First-principles data

[r²SCAN+rVV10] In2GeSe [I-42d, no. 122]: shear modulus of elasticity = 22 GPa, modulus of elasticity = 57 GPa
[DD-RSH-CAM] Ag3TaSSe3 [R3m, no. 160], ε_biax = +2% in the (11-20) plane: calculated E_g = 3.18 eV
[r²SCAN with HSE06 band edges] ordered Mg0.25Zn0.75O [Pmn21, no. 31], missing Zn atom (VZn), under growth conditions most conducive to the defect, on the 2a site at (0, 0.83, 0.5): formation energy (charge +2, Fermi level at VBM) = 3.92 eV, formation energy (charge -1, Fermi level at VBM) = 5.49 eV, formation energy (charge -2, Fermi level at VBM) = 7.39 eV
[r²SCAN+rVV10 with HSE06 band edges] Al2SbAs [P-4m2], O on Sb's site: E_ZPL (electron capture, initial charge 0) = 1.01 eV
[r²SCAN+U] Sr2CrReO6 [Fm-3m, no. 225]: ε″ (interband, 0.5 eV) = 1.3, ε″ (interband, 0.75 eV) = 0.30, ε″ (interband, 1 eV) = 0.10, ε″ (interband, 1.25 eV) = 0.04, ε″ (interband, 1.5 eV) = 0.01, ε″ (interband, 2 eV) = 0.00
[r²SCAN+rVV10] C16H8Br4I3S12 [P-1, no. 2]: electronic density of states at the Fermi level N(E_F) = 0.12 per eV per atom
[r²SCAN] BaCa2Ag2 [P21/m, no. 11]: ε″ (interband, 0.5 eV) = 53, ε″ (interband, 0.75 eV) = 41, ε″ (interband, 1 eV) = 31, ε″ (interband, 1.25 eV) = 23, ε″ (interband, 1.5 eV) = 16, ε″ (interband, 2 eV) = 7.7
[r²SCAN] olshanskyite (Ca2[B3O3(OH)6](OH)·3H2O): shear modulus of elasticity = 30.2 GPa, modulus of elasticity = 76.1 GPa, Poisson's ratio (μ) = 0.26, mass per unit volume = 2.25 g/cc, inverse volume compressibility = 52.1 GPa, elastic anisotropy index Aᵁ = 0.55
[r²SCAN+rVV10 shifted to the HSE06 gap] SeS2 [C2, no. 5]: calculated absorption onset energy minus bandgap = 0.12 eV, direct absorption edge (α = 10 μm⁻¹) = 2.67 eV, direct contribution to the absorption coefficient at 589 nm = 0.00 per μm, ideal solar cell efficiency η (thickness L = 0.5 μm, direct absorption) = 14.9 %
[r²SCAN+U] BaMgTiF7 [P21/c, no. 14]: VB1–VB2 splitting in the spin channel of the VBM = 0.00 eV
[r²SCAN] Y4FeAl [C2/m, no. 12]: elastic constant C46 = 4.6 GPa
[r²SCAN+rVV10] Na4CP2O7·2H2O [P-4, no. 81]: per-atom electron population of the occupied H(1s) states = 0.4, VBM-referenced center of mass of the occupied H 1s partial DOS = -7.91 eV, per-atom electron population of the occupied C(2p) states = 2.6, VBM-referenced center of mass of the occupied C 2p partial DOS = -5.85 eV, per-atom electron population of the occupied P(3p) states = 1.4, VBM-referenced center of mass of the occupied P 3p partial DOS = -5.86 eV
[r²SCAN+rVV10] Ti8Mo2NiPt [I4/mmm] (remark: doubtful: the cell and its end members may not have kept one structure): E_mix (ref. Ti4MoNi and Ti4MoPt, both P4/mmm) = -4.576 meV/atom
[r²SCAN] monoclinic Sr2CdWO6: shear modulus of elasticity = 55.4 GPa, modulus of elasticity = 146 GPa, Poisson's ratio (μ) = 0.32, mass per unit volume = 6.90 g/cc, inverse volume compressibility = 137 GPa, elastic anisotropy index Aᵁ = 0.14
[r²SCAN with HSE06 band edges] Zn7P10 [Fdd2], C on P's site, site 16b at 0.05 0.37 0.6, in the growth that favours it most (remark: further charges may be stable): energy of defect formation with the Fermi level at the gap centre = 1.64 eV
[RPA@r²SCAN] MgZrPd2 [P63/mmc, no. 194]: ΔH_f = -0.67 eV atom⁻¹
[r²SCAN] (010) LaAuO3 surface [Pbcm, no. 57], top layer LaO2, then Au, from the bulk band edges: CBM depth below vacuum = 3.07 eV
[r²SCAN] Ni7AlSn2As2 [I4/mmm]: N_3d(E_F) of Ni in states/(eV·Ni atom) = 0.40, N_3p(E_F) of Al in states/(eV·Al atom) = 0.12, N_5s(E_F) of Sn in states/(eV·Sn atom) = 0.090, N_5p(E_F) of Sn in states/(eV·Sn atom) = 0.26, N_4s(E_F) of As in states/(eV·As atom) = 0.018, N_4p(E_F) of As in states/(eV·As atom) = 0.29
[r²SCAN] Y3BS2 [Fddd]: cell volume per atom = 20.9 Å³/atom
[r²SCAN] YPt4Au [F-43m]: SC gap = 0.12 meV, London penetration depth λ_L = 47 nm, coherence length ξ = 720 nm, Sommerfeld constant γ including the electron-phonon factor (1 + λ) = 9.5 mJ/(K² mol of formula units), electronic density of states N(E_F) for both spin directions = 0.43 per eV per atom, plasma frequency = 5.3 eV
[PBEsol] MnAl [Pm-3m, no. 221], ε_biax = +1% in the (110) plane: magnetic moment = 0.94 μB per atom
[r²SCAN] defect chalcopyrite MnGa2Se4: effective mass of electrons = 0.42 m₀
[r²SCAN+rVV10] SrCaAg2Bi2 [P-3m1, no. 164]: per-atom electron population of the occupied Ag(4d) states = 9.9, centre of gravity of the occupied Ag 4d states with respect to the Fermi energy = -5.50 eV, per-atom electron population of the occupied Bi(6s) states = 1.8, centre of gravity of the occupied Bi 6s states with respect to the Fermi energy = -11.52 eV, per-atom electron population of the occupied Bi(6p) states = 4.6, centre of gravity of the occupied Bi 6p states with respect to the Fermi energy = -2.73 eV
[LDA] Ni4Ga3Ge [R3, no. 146], neutral missing Ge atom (VGe), 32-atom supercell, referenced to the pure elements (remark: doubtful: it includes the strain energy of another functional's geometry): energy of formation = 2.16 eV